Computed values

PBEsol run on cubic K2LiRhF6 (Fm-3m, no. 225) finished: volume of the unit cell (Z = 4) = 515.5 Å³
r²SCAN+rVV10 run on SrZn2Sb2 (P-3m1) finished: volume of the unit cell = 133.9 Å³, number of atoms in the cell = 5
r2SCAN run on orthorhombic ZrPdAu2 (Pmmn, no. 59) finished: volume of the unit cell (Z = 2) = 139.9 Å³
PBEsol run on hexagonal-diamond Ge finished: volume of the unit cell (4 atoms) = 91.17 Å³
rMS-RPBEl run on tetragonal IrMn (P4/mmm, no. 123) finished: volume of the unit cell (Z = 1) = 26.14 Å³
r²SCAN+rVV10 run on tetragonal NbP2Se8 (P-4n2, no. 118) finished: volume of the unit cell (Z = 4) = 1235 Å³
r2SCAN run on orthorhombic MgAg2 (Cmcm, no. 63) finished: volume of the unit cell (Z = 4) = 211.8 Å³, volume per atom = 17.65 Å³
r2SCAN run on orthorhombic ZrI3 (Pmmn, no. 59) finished: volume of the unit cell (16 atoms) = 667.7 Å³
r²SCAN+rVV10 run on litharge (PbO) finished: volume of the unit cell (4 atoms) = 78.76 Å³, volume per atom = 19.69 Å³
PET-OMat-S (machine-learned potential) run on orthorhombic Li2H2AsCl (Pmm2, no. 25) finished: volume of the unit cell = 99.00 Å³, number of atoms in the cell = 6
r2SCAN run on cubic K4SnF3 (I-43m, no. 217) finished: volume of the unit cell = 1526 Å³, number of atoms in the cell = 64
r2SCAN run on Zn2(SO3)(SO4) (P-1) finished: volume of the unit cell (22 atoms) = 272.8 Å³, volume per atom = 12.40 Å³
r²SCAN+rVV10 run on orthorhombic Cs2VSb2 (Ibam, no. 72) finished: volume of the unit cell = 845.0 Å³, number of atoms in the cell = 20, volume per atom = 42.25 Å³
r2SCAN run on hexagonal Y5In3S (P63/mcm, no. 193) finished: volume of the unit cell (Z = 2) = 482.8 Å³
PBEsol run on Co7H (R-3m) finished: volume of the unit cell (hexagonal axes) = 223.7 Å³, number of formula units Z = 3
WC run on anti-Ruddlesden–Popper Ca4Bi2O finished: volume of the unit cell = 362.4 Å³, number of atoms in the cell = 14, volume per atom = 25.89 Å³
HSE06 run on tetragonal Mo2Ag2CuAl3 (P4mm, no. 99) finished: volume of the unit cell = 121.5 Å³, number of formula units Z = 1
r²SCAN+rVV10 run on orthorhombic Ta2O5 (Cmmm, no. 65) finished: volume of the unit cell (14 atoms) = 192.1 Å³
HISS run on triclinic Zn3CdIn2P2N8 (P1, no. 1) finished: volume of the unit cell (16 atoms) = 187.8 Å³
r2SCAN run on orthorhombic Ca4PtCu3 (Pmm2, no. 25) finished: volume of the unit cell = 187.2 Å³, number of atoms in the cell = 8
r²SCAN+rVV10 run on monoclinic C16H32N2O9 (C2, no. 5) finished: volume of the unit cell = 827.2 Å³, number of atoms in the cell = 118
PBEsol run on LiAuH2 (R-3m) finished: volume of the unit cell (hexagonal axes, Z = 3) = 120.4 Å³
r2SCAN run on NbAu2Zn (Fm-3m) finished: volume of the unit cell (Z = 4) = 269.6 Å³
r2SCAN run on tetragonal CrO (P42/mmc, no. 131) (remark: not the ground state) finished: volume of the unit cell = 46.75 Å³, number of atoms in the cell = 4, volume per atom = 11.69 Å³